Simulation summary

* CsGaAsH in P3m1: LAK cell volume V 103.4 Å³, number of atoms in the cell 4, volume per atom 25.84 Å³
* AlPSiSe in P3m1: rev-vdW-DF2 cell volume V 91.12 Å³, number of formula units Z 1
* SnPbSi₂Te₆ in P312: BEEF-vdW cell volume V (10 atoms) 361.2 Å³
* Ga₂Ti₇O₆ in C2/m: DFT (r2SCAN) cell volume V (30 atoms) 354.6 Å³